When Ag$_2$CdSe$_2$SiTe$_2$ (C2, no. 5) is calculated with HSE06, the computed energy band gap is 1.28 eV.

When B$_2$BaO$_6$Rh (R$\bar{3}$, no. 148) is calculated with r2SCAN, the maximum integrated spin magnetization within an atomic sphere is 0.50 μ_B.